Computed values

According to r2SCAN meta-GGA, Co3NiSn2 (space group P-3m1) has a net magnetic moment per formula unit of 4.95 μB.